Calculations on Nb5Cu2 in I4/mmm, no. 139 with r²SCAN yield a bulk modulus of 172 GPa.

Calculations on CoPd5Si2 in P-1, no. 2 with r²SCAN yield a bulk modulus of 165 GPa.

With r²SCAN, we obtain for Pt4SeS3 in P-4m2, no. 115 a bulk modulus of 137 GPa.

Calculations on B2 SmTl with r²SCAN yield a bulk modulus of 60 GPa.